Computed values

AgCu₂GaS₄ (space group Fmm2, no. 42); DFT-PBEsol; unit-cell volume (Z = 4) 600.7 Å³; volume per atom 18.77 Å³
rock salt germanium(II) sulfide (space group Fm3̄m, no. 225); DFT-r2SCAN; unit-cell volume (8 atoms) 156.4 Å³
HfAuAl (space group P6₃/mmc, no. 194); DFT-r2SCAN; unit-cell volume (Z = 2) 107.5 Å³
CaNiGe (space group Pnma); DFT-r2SCAN; unit-cell volume (12 atoms) 213.7 Å³